Computed values

Within SevenNet-l3i5 (machine-learned potential), CrTiN2 in P4/mmm is found to have a volume of the conventional unit cell (Z = 1) of 37.11 Å³.
rock-salt europium monoxide was studied in r2SCAN meta-GGA, where its volume of the conventional unit cell (8 atoms) equals 128.6 Å³.
titanium diselenide (TiSe2) in Pnma, #62 was studied in rev-vdW-DF2, where its volume of the conventional unit cell equals 264.6 Å³, its number of atoms in the cell equals 12 and its volume per atom equals 22.05 Å³.
MgCd2Hg2Te5 in R3m was studied in BEEF-vdW, where its volume of the conventional unit cell (hexagonal axes) equals 1116 Å³ and its number of atoms in the cell equals 30.
Fe6CoAu2 in I4/mmm, #139 was studied in r2SCAN meta-GGA, where its volume of the conventional unit cell (18 atoms) equals 234.9 Å³ and its volume per atom equals 13.05 Å³.
Within DFT (PBEsol), Sr3Ga2SnGe in Imm2, #44 is found to have a volume of the conventional unit cell (14 atoms) of 396.8 Å³.
Within r2SCAN meta-GGA, CsNaPd4Si4 in Amm2, #38 is found to have a volume of the conventional unit cell of 430.6 Å³ and a number of formula units Z of 2.
Ag2HgSnTe4 in I-42m, #121 was studied in DFT (PBEsol), where its volume of the conventional unit cell equals 525.9 Å³ and its number of formula units Z equals 2.
Mn3Cu2AuSn2 in Pm, #6 was studied in MACE-MPA-0 (machine-learned potential), where its volume of the conventional unit cell equals 127.1 Å³, its number of atoms in the cell equals 8 and its volume per atom equals 15.89 Å³.
In3GaAl2Sb6 in Cm was studied in DFT-LDA, where its volume of the conventional unit cell (Z = 2) equals 749.0 Å³ and its volume per atom equals 31.21 Å³.
Within revPBE+D3(BJ), Ga2AsN in P-4m2, #115 is found to have a volume of the conventional unit cell (4 atoms) of 65.96 Å³.
Ir4Zn3Ge in Im-3m was studied in r2SCAN meta-GGA, where its volume of the conventional unit cell equals 217.8 Å³ and its number of formula units Z equals 2.
GST (Ge2Sb2Te5) in Cm, #8 was studied in optB88-vdW, where its volume of the conventional unit cell equals 601.3 Å³ and its number of atoms in the cell equals 18.
MnFe in P4/mmm, #123 was studied in r2SCAN meta-GGA, where its volume of the conventional unit cell (2 atoms) equals 25.36 Å³.
Within DFT (PBEsol), IrNiSi2 in Pmn2_1, #31 is found to have a volume of the conventional unit cell (Z = 2) of 104.9 Å³.
ordered Sn0.1Si0.4Ge0.5 in I-4m2, #119 was studied in DFT-LDA, where its volume of the conventional unit cell equals 435.6 Å³ and its number of atoms in the cell equals 20.